Calculated properties

crystal  space group  system  method  remark  result  experimental value
α-ZrSi  Pnma  -  r2SCAN  -  formation energy per atom -0.98 eV/atom  formation enthalpy = -35 kcal/mol, or -0.759 eV/atom (B27 orthorhombic)
rubidium osmium oxide Rb4OsO4  I4/m  -  r2SCAN  -  formation energy per atom -1.42 eV/atom  -
PtPd4Cu4 intermetallic  I4/mmm  (001) slab, 5.6 Å thick  r2SCAN  -  average DOS within approximately ±0.2 eV of the Fermi level 0.756 states/eV per atom  -
potassium sodium rhenium chloride KNaReCl6  P-31c  -  r2SCAN+rVV10  -  absolute value of the nuclear quadrupole coupling constant of sodium 0.971 MHz; highest-frequency Na NQR line 0.485 MHz; EFG tensor eigenvalue V_zz for Re -0.67 ×10²¹ V/m²; η_Q(Re) 0.01; absolute value of the nuclear quadrupole coupling constant of rhenium 31.3 MHz; highest-frequency Re NQR line 9.40 MHz  -
SrCa2YRh intermetallic  P4/mmm  -  r2SCAN  -  real dielectric function ε_1(633 nm) -3.4; ε_2 at 633 nm 11  -
barium strontium bismuth nitride Ba3Sr3Bi2N2  P63/mmc  -  r2SCAN+rVV10  -  energy above the hull (EAH) 11 meV per atom; atomization energy per atom 3.81 eV/atom; mass density 6.06 g cm⁻³; ΔH_f (incl. SOC) -1.074 eV/atom  -
Ba2Ir2Al7Sn intermetallic  P2/m  -  MACE-MPA-0 (machine-learned potential)  -  bulk modulus K 62 GPa  -
barium tin oxide Ba4Sn3O10  I4/mmm  H_i  HSE06  -  charge-state transition level (+/0) referenced to the VBM 3.11 eV; donor ionization energy (+/0) 0.01 eV  -
MoAg4 intermetallic  I4/m  -  PBEsol+SOC  -  average DOS within approximately ±0.2 eV of the Fermi level 0.598 states/eV per atom; largest atomic spin magnetic moment 2.004 μ_B; largest absolute orbital contribution to an atom's magnetic moment 0.070 μ_B  -
calcium zinc telluride CaZn3Te4  P-4m2  -  r2SCAN  -  formation energy per atom -0.79 eV/atom  -
LaIrZn2Al  Imm2  -  r2SCAN  -  elastic tensor component C11 131 GPa; elastic tensor component C12 59.6 GPa; elastic tensor component C13 87.4 GPa; elastic tensor component C22 130 GPa; elastic tensor component C23 77.0 GPa; elastic tensor component C33 141 GPa  -
wurtzite AlN  -  V_Al–C_N center  HSE06  C_N–v_Al(+3) can rearrange into a lower defect; C_N–v_Al(+3) may not be converged; C_N–v_Al can rearrange into a lower defect  defect magnetic moment μ in the q = +3 state 1 μ_B  -
tetragonal copper gallium telluride (110)/tetragonal copper indium diselenide (110) heterojunction  -  -  r2SCAN+rVV10 with HSE06 band edges  -  valence band lineup (CuGaTe2 measured from CuInSe2) 0.503 eV; conduction band lineup (CuGaTe2 measured from CuInSe2) 0.961 eV  -
2H-NbTe2  -  -  r2SCAN+rVV10  -  imaginary part of the interband dielectric function at 3 eV 8.3; imaginary part of the interband dielectric function at 5 eV 11  -
cubic VIr3 (110) on top of cubic cobalt disilicide (110), fit 2  -  -  r2SCAN+rVV10  -  work of separation (WoS) 4.73 J m-2; minimum atom–atom distance between film and substrate 2.35 angstrom; contact potential difference -0.239 eV  -
Cs2Sb2B2O7  P-3m1  -  r2SCAN  -  energy above the hull (EAH) 44 meV per atom; atomization energy per atom 4.99 eV/atom; mass density 4.86 g cm⁻³; ΔH_f (incl. SOC) -2.003 eV/atom  -